1. AsBa$_{2}$O$_{12}$Rb$_{3}$W$_{2}$ [P$\bar{1}$]: r²SCAN0 net moment 0.00 μB/formula unit
2. plutonium dodecaboride [Fm$\bar{3}$m]: DFT (PBEsol) (remark: other calculations of this phase find no net moment) total spin moment 4.16 μB/formula unit